Simulation summary

- Y4ZrRu2N in C2/c, (311) surface: r²SCAN surface energy 1.40 J/m2
- orthorhombic Ca$_3$La$_2$C$_{10}$ in Immm, (130) surface: r²SCAN surface energy 0.70 J/m2
- Pd2In3 in P-3m1, (01-11) surface, ending in In over Pd: r²SCAN surface energy 0.91 J/m2
- ZrIrGa2 in Cmcm, (110) surface, 7.7 Å film: HSE06 (remark: doubtful: it includes the strain energy of another functional's geometry) surface energy 2.15 J/m2
- L12 Pt$_3$Ag, (221) surface: r2SCAN+rVV10 surface energy 1.99 J/m2
- η′-Cu$_6$Sn$_5$, (132) surface: r²SCAN surface energy 0.84 J/m2
- monoclinic YMoN$_3$ in C2/c, (22$\bar{1}$) surface: r2SCAN+rVV10 surface energy 1.50 J/m2
- orthorhombic Ti$_3$Mo$_3$B$_4$ in Amm2, (131) surface: r²SCAN surface energy 3.18 J/m2
- PtAg2 in P2/m, (100) surface, 13.9 Å film: r²SCAN surface energy 1.08 J/m2
- full-Heusler Fe$_2$VSi, (211) surface: r²SCAN surface energy 2.72 J/m2
- hexagonal Cs$_3$B$_6$H$_{12}$Se$_4$Br in P6$_3$mc, (10$\bar{1}$0) surface, outermost layer 2 H, subsurface Se, B, half a plane of H, B$_2$H$_2$ and Se: r²SCAN surface energy 0.14 J/m2
- InAsO4·H2O in P-1, (010) surface, ending in O over H: r²SCAN surface energy 0.46 J/m2
- orthorhombic SrVS$_3$ in Cmc2$_1$, (021) surface: r²SCAN surface energy 0.55 J/m2
- TiSi2C3 in R3m, (10-17) surface: r²SCAN (remark: may be polar) surface energy 2.52 J/m2
- ScAsS in P3m1, (0001) surface: r²SCAN surface energy 0.04 J/m2
- tetragonal Pd$_2$Be in I4/mmm, (101) surface, outermost layer Pd, subsurface Be: r²SCAN surface energy 1.93 J/m2
- monoclinic Au$_5$Ag$_2$In$_3$ in C2/c, (001) surface, 7.7 Å film: r²SCAN surface energy 0.79 J/m2
- hexagonal NaHgAs in P$\bar{6}$2m, (21$\bar{3}$1) surface: r2SCAN+rVV10 surface energy 0.50 J/m2
- monoclinic NaSO$_2$Br in P2$_1$/m, (010) surface, 11.0 Å film: PBEsol surface energy 0.09 J/m2
- trigonal Nb$_4$W$_2$Mo$_3$ in P$\bar{3}$m1, (11$\bar{2}$0) surface, 9.0 Å film: r²SCAN surface energy 2.83 J/m2
- C8H10Cl2MnN4O2 in C2/c, (010) surface, ending in 2 Cl over 4 H (out of C2H4N2), 2 H, 2 O (out of MnC2H2O2), MnC2H2 (out of MnC2H2O2), C2N2 (out of C2H4N2) and 2 C: r2SCAN+rVV10 surface energy 0.27 J/m2
- monoclinic RuPtAl$_2$ in P2$_1$, (100) surface: r²SCAN surface energy 1.89 J/m2
- orthorhombic HoTiFe$_8$Co$_3$ in Imm2, (010) surface: r²SCAN surface energy 2.23 J/m2
- hexagonal BaMg$_3$ in P6$_3$/mmc, (0001) surface, 8.1 Å film: HSE06 (remark: doubtful: it includes the strain energy of another functional's geometry) surface energy 0.47 J/m2
- TiAgIn in P63/mmc, (11-20) surface, 4.6 Å film: PET-OMAD-S (machine-learned potential) surface energy 1.07 J/m2
- trigonal KAlMo$_2$O$_8$ (potassium aluminum molybdate) in P$\bar{3}$m1, (0001) surface: r²SCAN surface energy 0.25 J/m2
- monoclinic Au$_4$AgSn in C2/m, (100) surface, 9.6 Å film: r2SCAN+SOC (remark: doubtful: it includes the strain energy of another functional's geometry) surface energy 0.71 J/m2
- rhombohedral Ho$_3$CrO$_6$ in R$\bar{3}$, (21$\bar{3}$4) surface: r2SCAN+U surface energy 1.46 J/m2
- hexagonal Zr$_5$CdBi$_3$ in P6$_3$/mcm, (0001) surface: r²SCAN surface energy 1.27 J/m2
- M-type gadolinium tantalate in C2/c, (110) surface, outermost layer GdO, subsurface O: r²SCAN surface energy 1.19 J/m2
- AgCuIn2S4 in I-42m, (103) surface, ending in half a plane of Ag over S: r²SCAN surface energy 0.49 J/m2
- monoclinic BaPt$_4$As$_6$ in C2/c, (110) surface, outermost layer half a plane of Pt, subsurface Pt: r²SCAN surface energy 1.37 J/m2